DFT results

- Ag6ZnGa (P4/mmm, tetragonal): vdW-DF3-opt2 unit cell volume 133.6 Å³, number of formula units Z 1
- AcPt2Ga3 (Cmcm, orthorhombic): r²SCAN cell volume (24 atoms) 467.3 Å³
- Pb4Sn3WO13 (R3m, rhombohedral): r²SCAN volume of the unit cell (hexagonal axes, 63 atoms) 898.4 Å³
- Ni7Rh3 (C2/m, monoclinic): r²SCAN volume of the unit cell 234.4 Å³, number of atoms in the cell 20
- CsRb3Te2 (P21/m, monoclinic): r²SCAN cell volume 577.3 Å³, number of formula units Z 2, volume per atom 48.11 Å³
- AsTeBr (R3m, rhombohedral): HSE06+D3 unit cell volume (hexagonal axes) 246.1 Å³, number of formula units Z 3, volume per atom 27.34 Å³
- LiMgTiTaO6 (R3, rhombohedral): r²SCAN conventional cell volume (hexagonal axes, Z = 3) 312.0 Å³
- Zr4Pt3NiGe4 (R3m): r²SCAN unit cell volume (hexagonal axes) 680.6 Å³, number of atoms in the cell 36, volume per atom 18.91 Å³
- ζ-Ti4N3: GFN1-xTB (tight binding) unit cell volume (hexagonal axes) 218.2 Å³, number of atoms in the cell 21
- NiIn2 (I4/mcm, tetragonal): HSE cell volume (Z = 4) 222.7 Å³
- CaMgSc4In6 (C2/m, monoclinic): r²SCAN+D3(BJ)-ATM cell volume V 549.7 Å³, number of atoms in the cell 24, volume per atom 22.90 Å³
- LiAl3P2S2 (F-43m, cubic): r²SCAN cell volume V (Z = 8) 1274 Å³
- Y3Co6Sb5 (Pmmn, orthorhombic): GGA-PBE cell volume V (Z = 2) 521.6 Å³
- Cs2K4I5Br (Amm2): PET-OMat-S+D3(BJ) (machine-learned potential) cell volume (Z = 2) 1136 Å³
- Rb2CoTe2 (Ibam, orthorhombic): r²SCAN+rVV10 unit cell volume 743.4 Å³, number of atoms in the cell 20
- PdSi (palladium monosilicide) (P4/nmm, tetragonal): AM05 cell volume 55.38 Å³, number of formula units Z 2, volume per atom 13.84 Å³